{"compound": "Y₆SbS₅", "space_group": "C2/m, monoclinic", "method": "r2SCAN", "Y 4d contribution to N(EF) in states per eV per Y atom": 0.66, "Sb 5s contribution to N(EF) in states per eV per Sb atom": 0.004, "Sb 5p contribution to N(EF) in states per eV per Sb atom": 0.15, "S 3p contribution to N(EF) in states per eV per S atom": 0.064}
{"compound": "CrV₅O₁₂", "space_group": "C2, monoclinic", "method": "r2SCAN+U", "distance between the nearest vanadium and oxygen atoms [Å]": 1.68, "distance between the nearest chromium and oxygen atoms [Å]": 1.97}
{"compound": "MgZnO₂", "space_group": "Pmc2₁, orthorhombic", "system": "iron on the magnesium site (FeMg)", "method": "r2SCAN with HSE06 band edges", "unpaired-spin count for q = +1": 5, "unpaired-spin count for q = 0": 4}
{"compound": "RuSb", "space_group": "Pnma, orthorhombic", "method": "r2SCAN", "mean Bader charge on ruthenium atoms [e]": -0.36, "mean Bader charge on antimony atoms [e]": 0.36}
{"compound": "CoNi₃Se₄", "space_group": "P4̄3m, cubic", "method": "PBEsol", "minimum optical phonon frequency ω_min at the Γ point (imaginary modes negative) [cm^-1]": 84.04}
{"compound": "GaAs", "system": "boron–gallium complex (BGa–GaAs)", "method": "HSE06", "remark": "B_Ga–Ga_As(-2) can rearrange into a lower defect; B_Ga–Ga_As can rearrange into a lower defect", "binding energy Eb for B_Ga× + Ga_As′′ → (B_Ga-Ga_As)′′ (positive if bound) [eV]": 0.40}
{"compound": "Ca₂RuPdN", "space_group": "P4/mmm, tetragonal", "method": "r2SCAN", "ε2^inter(3 eV)": 5.9, "ε2^inter(5 eV)": 3.3}
{"compound": "C₁₆H₃₆Ag₂N₄O₅", "space_group": "C2, monoclinic", "system": "(0 0 1) facet, outermost layer H, subsurface H, CH, CH (out of CH₂) and H, from the bulk band edges", "method": "HSE06", "E_vac − E_CBM [eV]": -0.09}
{"compound": "MgMn₂Fe₂(PO₄)₄", "space_group": "Pm, monoclinic", "method": "r2SCAN+U shifted to the HSE06 gap", "refractive index n (λ → ∞)": 1.81, "electronic dielectric constant": 3.26, "real refractive index (589 nm)": 1.94, "long-wavelength birefringence": 0.066, "Δn at 589 nm": 0.167, "absorption threshold for vertical transitions at α = 1 μm⁻¹ [eV]": 2.18}
{"compound": "Sr3Cu2Cd2P4", "space_group": "P-3m1", "method": "r2SCAN", "hole effective mass in the ab plane [m₀]": 0.22, "mh* (∥ c) [m₀]": 7.3}
{"compound": "CsNaHgTe₂", "space_group": "Pnma, orthorhombic", "system": "temperature: 300", "method": "Boltzmann equation in PET-MAD, on a structure that the potential relaxed and DFT didn't", "MLIP-BTE average phonon linewidth normalized by frequency at 300 K [%]": 9.91}
{"compound": "CaTi₂S₄", "space_group": "C2/m, monoclinic", "method": "r2SCAN", "Vzz at the Ca nucleus [×10²¹ V/m²]": -2.79, "EFG asymmetry (Ca)": 0.54, "absolute value of eQV_zz/h at the calcium nucleus [MHz]": 2.75, "maximum calcium nuclear quadrupole resonance (NQR) frequency [MHz]": 0.571, "Vzz at the Ti nucleus [×10²¹ V/m²]": -3.33, "EFG asymmetry (Ti)": 0.01}